DFT results

Within GGA-PBEsol, Ca3GeO8SiSr in C2 is found to have a conventional cell volume (28 atoms) of 388.2 Å³ and a volume per atom of 13.86 Å³.
Within PET-OMat-S (machine-learned potential), Ti2TaSn in Cmcm is found to have a unit cell volume of 289.6 Å³ and a number of atoms in the cell of 16.
Within r²SCAN, FeIrO6Sr2 in P-1 is found to have a volume of the conventional unit cell of 121.5 Å³, a number of atoms in the cell of 10 and a volume per atom of 12.15 Å³.
Within optB86b-vdW, Sc5Sn3 in P63/mcm is found to have a conventional cell volume (Z = 2) of 367.5 Å³.
AuNaSe in Cmme was studied in MACE-MPA-0 (machine-learned potential), where its unit cell volume (Z = 4) equals 322.3 Å³ and its volume per atom equals 26.86 Å³.
Within LAK, CdAgZn in P-6m2 is found to have a cell volume V of 57.81 Å³ and a number of formula units Z of 1.
Within r²SCAN, CoRu2 in P-62m is found to have a unit cell volume of 74.60 Å³ and a number of atoms in the cell of 6.
Within BLYP, BaI4O12Pd in P1 is found to have a volume of the unit cell of 355.0 Å³, a number of atoms in the cell of 18 and a volume per atom of 19.72 Å³.
Ba2LaNbO6 in R-3 was studied in GGA-PBEsol, where its unit cell volume (hexagonal axes, Z = 3) equals 474.9 Å³.
Within r²SCAN, Co4Pt3 in I4/mmm is found to have a volume of the conventional unit cell of 180.2 Å³ and a number of formula units Z of 2.
Within rev-vdW-DF2, Br4LiTl in C2/m is found to have a volume of the conventional unit cell of 339.8 Å³ and a number of formula units Z of 2.
Within r2SCAN+D3(BJ), Ac3Cs2KTe6 in C2/m is found to have a unit cell volume of 1067 Å³ and a number of formula units Z of 2.
MoN36W18Zn17 in P-3m1 was studied in r²SCAN, where its volume of the unit cell equals 712.1 Å³ and its number of formula units Z equals 1.
Within r2SCAN+rVV10, Cl6Cu2K2Li in C2/m is found to have a cell volume (Z = 2) of 530.0 Å³.
BaCsF3 in R3c was studied in HSE, where its unit cell volume (hexagonal axes) equals 758.4 Å³ and its number of atoms in the cell equals 30.
Within r²SCAN, Cd5HgSe6 in P31m is found to have a unit cell volume of 348.7 Å³ and a number of atoms in the cell of 12.
Ga5As4Sb in Imm2 was studied in PET-OMat-S (machine-learned potential), where its volume of the unit cell equals 499.8 Å³, its number of formula units Z equals 2 and its volume per atom equals 24.99 Å³.
Within r²SCAN, In2GaBN4 in I-42m is found to have a cell volume (Z = 2) of 184.8 Å³ and a volume per atom of 11.55 Å³.
AsLiTe2 in Cc was studied in r²SCAN, where its volume of the conventional unit cell (Z = 4) equals 445.8 Å³ and its volume per atom equals 27.86 Å³.
Cu3Sr in R-3m was studied in PET-OMat-S (machine-learned potential), where its conventional cell volume (hexagonal axes, 12 atoms) equals 240.1 Å³.
Au3Mg4Sb in I4/mmm was studied in PET-MAD-S 1.6 (machine-learned potential) (remark: doubtful: it relaxed to a cell whose proportions differ from the given one's by over 8%), where its volume of the conventional unit cell equals 304.3 Å³ and its number of formula units Z equals 2.
Within r²SCAN, AlBaNbO5 in C2/c is found to have a volume of the conventional unit cell of 451.5 Å³ and a number of atoms in the cell of 32.
NbRh2Pd2 in Cmcm was studied in r²SCAN, where its unit cell volume (Z = 4) equals 296.4 Å³.
N3Ti2Zr in Immm was studied in PET-MAD-S 1.6 (machine-learned potential), where its unit cell volume equals 125.8 Å³ and its number of atoms in the cell equals 12.
Within r²SCAN, SrZnOSe in P63mc is found to have a unit cell volume (8 atoms) of 165.4 Å³ and a volume per atom of 20.67 Å³.
W2MoSi6 in C2/m was studied in SevenNet-l3i5 (machine-learned potential), where its conventional cell volume (18 atoms) equals 245.9 Å³.
Within r²SCAN, IrS2 (iridium disulphide) in Pnma is found to have a conventional cell volume of 403.9 Å³ and a number of formula units Z of 8.
Co (cobalt metal) in Fm-3m was studied in GGA-PBEsol, where its conventional cell volume equals 41.54 Å³ and its number of atoms in the cell equals 4.
Mg3V2O8 (magnesium orthovanadate) in Cmce was studied in r²SCAN, where its volume of the conventional unit cell (52 atoms) equals 572.0 Å³.
MoN5Ta2 in Immm was studied in r²SCAN, where its volume of the unit cell (Z = 2) equals 188.2 Å³ and its volume per atom equals 11.76 Å³.
Within rVV10, Cl4I4Pb3Sn in P1 (remark: doubtful: it relaxed to a cell whose proportions differ from the given one's by over 8%) is found to have a unit cell volume of 428.9 Å³ and a number of atoms in the cell of 12.
Fe8MgTi3 in R3m was studied in GGA-PBEsol (remark: doubtful), where its unit cell volume (hexagonal axes, Z = 3) equals 443.3 Å³.